First-principles data

- CaPtIn₂ [Cmcm]: optB86b-vdW cell volume V (Z = 4) 360.6 Å³
- Ba2MgSeO6 [Fm-3m]: mBEEF unit cell volume (Z = 4) 509.9 Å³
- Mn₃Co₆Sn₂Te [Immm]: r²SCAN cell volume (24 atoms) 318.7 Å³
- In₃GaTe₄ [I422]: MACE-MPA-0 (machine-learned potential) cell volume 520.5 Å³, number of formula units Z 2